compound; space group; functional; electrical conductivity per relaxation time σ/τ of the undoped material in its most conductive direction at 900 K [×10¹⁸ per Ω m s]; second-largest eigenvalue of the σ/τ tensor at zero doping and 900 K [×10¹⁸ per Ω m s]; σ_3/τ (undoped, 900 K) [×10¹⁸ per Ω m s]
BaAg2SiSe2S2; C2; HSE06 + spin-orbit coupling; 0.00020; 0.00015; 0.00010